Calculated properties

According to hybrid DFT (HSE06), zinc-blende CdSe in F-43m has a unit cell volume (Z = 4) of 232.3 Å³.
According to PET-OMat-S (machine-learned potential), ZrNbTi₂V₂Ru₂ in P4̄m2, No. 115 has a unit cell volume (Z = 1) of 128.3 Å³ and a volume per atom of 16.04 Å³.
At the DFT (r2SCAN) level, Ba₄Sc₂Si₂O₁₁ in R3̄m, No. 166 shows a unit cell volume (hexagonal axes, Z = 3) of 824.2 Å³ and a volume per atom of 14.46 Å³.
According to PET-OMat-S (machine-learned potential), Sr₂HfSnO₆ in Fm3̄m, No. 225 has a unit cell volume (40 atoms) of 560.8 Å³.